First-principles data

At the r²SCAN level, FeNiSiB amorphous alloy (atomic ratio Fe:Ni:Si:B = 57:12:17:14) (remark: a learned potential made the glass) shows a phonon entropy S_ph (T = 300 K) of 2.97 k_B per atom and a zero-point energy of 48.8 meV/atom.

At the r2SCAN+rVV10 level, a-Si–Al–B–O (23 at.% Si, 7.4 at.% Al, 5 at.% B and 64.6 at.% O) (remark: a learned potential made the glass; the cells have voids) shows a phonon entropy S_ph (T = 300 K) of 1.67 k_B per atom and a zero-point energy of 105 meV/atom.

According to r2SCAN+rVV10, a-Na–O–K–Ba–P (6.1 at.% Na, 62.5 at.% O, 6.7 at.% K, 3.8 at.% Ba and 20.9 at.% P) (remark: a learned potential made the glass) has a phonon entropy S_ph (T = 300 K) of 2.45 k_B per atom and a zero-point energy of 88.2 meV/atom.

At the r²SCAN level, Ca₂Zr₂Cu amorphous alloy (remark: a learned potential made the glass; the alloy has partly unmixed) shows a phonon entropy S_ph (T = 300 K) of 4.92 k_B per atom and a zero-point energy of 23.2 meV/atom.

According to r2SCAN+rVV10, amorphous Ti61La39 oxide (remark: a learned potential made the glass) has a phonon entropy S_ph (T = 300 K) of 2.44 k_B per atom and a zero-point energy of 66.6 meV/atom.

According to r2SCAN+rVV10, amorphous Si76B24 oxynitride with 76% N (remark: a learned potential made the glass) has a phonon entropy S_ph (T = 300 K) of 1.202 k_B per atom and a zero-point energy of 117 meV/atom.

According to r2SCAN+rVV10, a-Ta–Si–Nb–O (15.6 at.% Ta, 9.9 at.% Si, 4.5 at.% Nb and 70 at.% O) (remark: a learned potential made the glass) has a phonon entropy S_ph (T = 300 K) of 2.21 k_B per atom and a zero-point energy of 81.7 meV/atom.

According to r2SCAN+rVV10, amorphous Zr48Al31Hf21 oxide (remark: a learned potential made the glass) has a phonon entropy S_ph (T = 300 K) of 2.12 k_B per atom and a zero-point energy of 74.3 meV/atom.

At the r²SCAN level, FeCoP amorphous alloy (atomic ratio Fe:Co:P = 59:21:20) (remark: a learned potential made the glass) shows a phonon entropy S_ph (T = 300 K) of 3.38 k_B per atom and a zero-point energy of 40.2 meV/atom.

According to r2SCAN+rVV10, a-In₂Ge₅Te₃ (remark: a learned potential made the glass) has a phonon entropy S_ph (T = 300 K) of 5.16 k_B per atom and a zero-point energy of 23.6 meV/atom.

According to r²SCAN, WSi amorphous alloy (atomic ratio W:Si = 62:38) (remark: a learned potential made the glass) has a phonon entropy S_ph (T = 300 K) of 3.72 k_B per atom and a zero-point energy of 38.6 meV/atom.

According to r2SCAN+rVV10, amorphous Ge25S75 (remark: a learned potential made the glass) has a phonon entropy S_ph (T = 300 K) of 3.72 k_B per atom and a zero-point energy of 43.5 meV/atom.

According to r2SCAN+rVV10, a-Al–Si–La–O–N (18.8 at.% Al, 13 at.% Si, 6.5 at.% La, 56.7 at.% O and 4.9 at.% N) (remark: a learned potential made the glass) has a phonon entropy S_ph (T = 300 K) of 1.84 k_B per atom and a zero-point energy of 90.2 meV/atom.

According to r²SCAN, FeSn amorphous alloy (remark: a learned potential made the glass; the alloy has partly unmixed) has a phonon entropy S_ph (T = 300 K) of 4.80 k_B per atom and a zero-point energy of 25.9 meV/atom.

At the r2SCAN+rVV10 level, a-Al–Si–O–N (26.9 at.% Al, 14.5 at.% Si, 36.9 at.% O and 21.7 at.% N) (remark: a learned potential made the glass) shows a phonon entropy S_ph (T = 300 K) of 1.48 k_B per atom and a zero-point energy of 98.3 meV/atom.

According to r2SCAN+rVV10, amorphous Si46N40H14 at 2.864 g/cm³ (remark: a learned potential made the glass) has a phonon entropy S_ph (T = 300 K) of 1.26 k_B per atom and a zero-point energy of 121 meV/atom.

At the r2SCAN+rVV10 level, a-Al–Si–O (26 at.% Al, 11.7 at.% Si and 62.3 at.% O) (remark: a learned potential made the glass) shows a phonon entropy S_ph (T = 300 K) of 1.62 k_B per atom and a zero-point energy of 95.5 meV/atom.

At the r2SCAN+rVV10 level, a-Si–Ca–O–N (30.1 at.% Si, 7.1 at.% Ca, 54 at.% O and 8.8 at.% N) (remark: a learned potential made the glass) shows a phonon entropy S_ph (T = 300 K) of 1.73 k_B per atom and a zero-point energy of 98.9 meV/atom.

According to r²SCAN, amorphous Fe76B14Nb10 (remark: a learned potential made the glass) has a phonon entropy S_ph (T = 300 K) of 3.24 k_B per atom and a zero-point energy of 44.1 meV/atom.

At the r2SCAN+rVV10 level, amorphous Ge31Sb7Se62 (remark: a learned potential made the glass) shows a phonon entropy S_ph (T = 300 K) of 4.88 k_B per atom and a zero-point energy of 27.2 meV/atom.

At the r2SCAN+rVV10 level, a-Al–Ta–Ti–O (13.2 at.% Al, 10.5 at.% Ta, 10.1 at.% Ti and 66.2 at.% O) (remark: a learned potential made the glass) shows a phonon entropy S_ph (T = 300 K) of 2.00 k_B per atom and a zero-point energy of 79.8 meV/atom.

According to r2SCAN+rVV10, a-Si–Ba–B–O–N (23 at.% Si, 14 at.% Ba, 4.1 at.% B, 44.1 at.% O and 14.7 at.% N) (remark: a learned potential made the glass) has a phonon entropy S_ph (T = 300 K) of 2.25 k_B per atom and a zero-point energy of 90.0 meV/atom.

According to r²SCAN, FeNiCoB amorphous alloy (atomic ratio Fe:Ni:Co:B = 52:24:12:12) (remark: a learned potential made the glass; some cells are partly ordered) has a phonon entropy S_ph (T = 300 K) of 3.26 k_B per atom and a zero-point energy of 43.4 meV/atom.

At the r2SCAN+rVV10 level, a-Hf–La–Ta–O (21.5 at.% Hf, 10.4 at.% La, 2.8 at.% Ta and 65.4 at.% O) (remark: a learned potential made the glass) shows a phonon entropy S_ph (T = 300 K) of 2.66 k_B per atom and a zero-point energy of 62.8 meV/atom.

According to r2SCAN+rVV10, a-Ti–Ta–Zn–O (24.8 at.% Ti, 4.8 at.% Ta, 4.4 at.% Zn and 66 at.% O) (remark: a learned potential made the glass) has a phonon entropy S_ph (T = 300 K) of 2.19 k_B per atom and a zero-point energy of 72.7 meV/atom.

According to r²SCAN, a-WSiP (atomic ratio W:Si:P = 55:21:24) (remark: a learned potential made the glass) has a phonon entropy S_ph (T = 300 K) of 3.57 k_B per atom and a zero-point energy of 41.1 meV/atom.

At the r2SCAN+rVV10 level, a-Si–Zr–O–N (35.6 at.% Si, 1.9 at.% Zr, 37.5 at.% O and 25 at.% N) (remark: a learned potential made the glass; the cells have voids) shows a phonon entropy S_ph (T = 300 K) of 1.49 k_B per atom and a zero-point energy of 106 meV/atom.

At the r2SCAN+rVV10 level, amorphous Si56Ge25Zn12Ti7 oxide (remark: a learned potential made the glass) shows a phonon entropy S_ph (T = 300 K) of 2.03 k_B per atom and a zero-point energy of 92.0 meV/atom.

According to r2SCAN+rVV10, a-GeTeS (atomic ratio Ge:Te:S = 48:37:15) (remark: a learned potential made the glass) has a phonon entropy S_ph (T = 300 K) of 5.06 k_B per atom and a zero-point energy of 24.9 meV/atom.

According to r2SCAN+rVV10, amorphous Ge36Si27Te37 (remark: a learned potential made the glass) has a phonon entropy S_ph (T = 300 K) of 4.46 k_B per atom and a zero-point energy of 32.8 meV/atom.

At the r2SCAN+rVV10 level, a-GeAsSe (atomic ratio Ge:As:Se = 21:9:70) (remark: a learned potential made the glass) shows a phonon entropy S_ph (T = 300 K) of 4.88 k_B per atom and a zero-point energy of 28.0 meV/atom.

At the r2SCAN+rVV10 level, amorphous Zr70Y21Hf9 oxide (remark: a learned potential made the glass) shows a phonon entropy S_ph (T = 300 K) of 2.32 k_B per atom and a zero-point energy of 66.5 meV/atom.